{"compound": "Ga1 In5 P4 Sb2", "space_group": "Pmm2, No. 25", "system": "+1.6% isotropic strain within the (010) plane", "method": "PBEsol", "energy relative to the unstrained cell [meV/atom]": 4.339, "mean in-plane stress, positive in tension [GPa]": 1.663}
{"compound": "magnesite (MgCO3)", "space_group": "R-3c", "system": "Al on Mg's site", "method": "r2SCAN with HSE06 band edges", "remark": "further charges may be stable", "zero phonon line (hole capture at charge 0) [eV]": 6.34, "relaxation energy (hole capture at charge 0) [eV]": 0.53, "mean phonon energy (hole capture at charge 0) [meV]": 107, "lower bound on the Huang Rhys factor (hole capture at charge 0)": 4.9, "classical barrier to nonradiative capture (hole capture at charge 0) [eV]": 16.02, "emission peak if radiative (hole capture at charge 0) [eV]": 5.82}
{"compound": "Cs5CrCl8", "space_group": "Cmmm", "method": "r2SCAN+U+rVV10", "magnetisation [T]": 0.058}
{"compound": "Al3 Rh2 V1", "space_group": "P4/mmm, No. 123", "method": "r2SCAN", "nearest neighbours (Rh–Al) [Å]": 2.57, "nearest neighbours (V–Al) [Å]": 2.68}
{"compound": "BaSrZn", "space_group": "I4mm", "method": "r2SCAN", "resistivity times mean free path along worst axis [×10⁻¹⁶ Ω m²]": 31.8, "spin polarisation of current [%]": -1}
{"compound": "1L-PtSeS/1L-PdS2", "method": "HSE06 with r2SCAN's spin-orbit shift", "calculated lower sheet's gap [eV]": 2.214, "calculated upper sheet's gap [eV]": 2.111}
{"compound": "Sb1 Se1 Zn1", "space_group": "Pmn21, No. 31", "method": "r2SCAN-L", "calculated band gap [eV]": 0.00}
{"compound": "Cs5CuBi2", "space_group": "R-3m", "method": "r2SCAN shifted to the HSE06 gap + SOC", "refractive index at long wavelengths": 2.77, "electronic permittivity": 7.66, "refractive index at 589 nm": 3.24, "birefringence at long wavelengths": 0.340, "birefringence at 589 nm": 0.272, "onset of direct absorption at 1 per μm [eV]": 1.36}
{"compound": "Bi1 Ca2 Fe1 O6", "space_group": "C2/m, No. 12", "method": "r2SCAN+U", "bulk modulus [GPa]": 151}
{"compound": "Al1 Ga1 In2 Se4", "space_group": "P1, No. 1", "method": "r2SCAN", "formation energy [eV/atom]": -0.69}
{"compound": "Cs3 Na1 Te6 U2", "space_group": "C2/m, No. 12", "method": "HSE06", "calculated least direct gap [eV]": 1.96}
{"compound": "Mn1 O12 V4", "space_group": "P1, No. 1", "method": "r2SCAN+U", "mean spins with what they induce (Mn) [μB]": 3}